DFT results

HSE06 run on monoclinic Sc8MgK10GeS20 in P2 finished: unit-cell volume = 913.2 Å³, number of formula units Z = 1, volume per atom = 22.83 Å³
PET-OMat-S (machine-learned potential) run on tetragonal Rh4SrP3 in P4/mmm finished: volume of the unit cell (8 atoms) = 135.2 Å³
r2SCAN+rVV10 run on L12 Au3Ag finished: unit cell volume (Z = 1) = 68.38 Å³, volume per atom = 17.09 Å³
r²SCAN run on tetragonal Ag2LaO4 in I4_1/a finished: volume of the unit cell (Z = 4) = 388.4 Å³
r²SCAN run on monoclinic TiSrAs2O8 in C2/c finished: unit cell volume = 673.0 Å³, number of atoms in the cell = 48
r2SCAN+U+rVV10 run on monoclinic WNaCl6 in C2/c finished: unit cell volume (32 atoms) = 811.2 Å³
r²SCAN run on hexagonal Al5Co2 in P6_3/mmc finished: unit cell volume (Z = 4) = 377.4 Å³
r²SCAN run on LaCuAl3 in I4mm finished: volume of the conventional unit cell (Z = 2) = 195.6 Å³, volume per atom = 19.56 Å³